{"formula": "beta-MnO2", "sg": "P42/mnm", "xc": "r²SCAN+U", "B/G ratio": 2.12, "vl [km s⁻¹]": 8.84, "transverse acoustic velocity [km s⁻¹]": 4.76, "mean sound velocity vm [km s⁻¹]": 5.31, "Debye temperature θD [K]": 753, "κph,min [W/m-K]": 2.3}